{"compound": "Fe₂Ni₅", "space_group": "C2/c, no. 15", "method": "r²SCAN", "magnetic moment [μB/formula unit]": 9.60}
{"compound": "Sr₁₅Mg₁₆Si₁₆", "space_group": "I4mm, no. 107", "method": "r²SCAN", "magnetic moment [μB/formula unit]": 0.00}
{"compound": "La₇Nb₃W₄O₃₀", "space_group": "P1̄, no. 2", "method": "HSE", "total magnetization per formula unit [μB]": 0.00}
{"compound": "TiCo₂Se₃", "space_group": "P2₁/m, no. 11", "method": "GAM", "remark": "other calculations of this phase find no net moment", "magnetic moment [μB/formula unit]": 3.61}
{"compound": "Co₂IrB", "space_group": "Cmcm, no. 63", "method": "r²SCAN", "magnetic moment [μB per formula unit]": 3.43}
{"compound": "Zr2NbGe2", "space_group": "P4/mbm", "method": "r²SCAN", "magnetic moment per formula unit [μB]": 0.00}
{"compound": "Cs₃Zn₃BiP₂", "space_group": "Cmcm, no. 63", "method": "LAK", "net moment per formula unit [μB]": 0.00}
{"compound": "NaAgCuF₄", "space_group": "Pc, no. 7", "method": "MS2", "remark": "another spin order may be lower", "net moment per formula unit [μB]": 1.00}
{"compound": "SrInF5", "space_group": "C2/c", "method": "r²SCAN", "total magnetic moment [μB/formula unit]": 0.00}
{"compound": "La7Ni8AuO16(O2)8", "space_group": "P1", "method": "r²SCAN+U", "total spin moment [μB/formula unit]": 0.00}
{"compound": "cubic UN", "method": "GGA-PBE", "net moment per formula unit [μB]": 1.3}
{"compound": "LiCNi3", "space_group": "Pm-3m", "method": "WC", "total magnetic moment [μB per formula unit]": 0.00}
{"compound": "NiSnF4", "space_group": "C2/c", "method": "r²SCAN+U", "net moment [μB/formula unit]": 0.00}
{"compound": "RbAlP₂O₆Cl₂", "space_group": "P3̄m1, no. 164", "method": "r²SCAN", "total magnetic moment per formula unit [μB]": 0.00}
{"compound": "NaScP₂S₆", "space_group": "Fdd2, no. 43", "method": "r²SCAN", "net moment per formula unit [μB]": 0.00}
{"compound": "PuGe", "space_group": "Pnma, no. 62", "method": "HSE", "remark": "another spin order may be lower", "magnetic moment [μB per formula unit]": 5.83}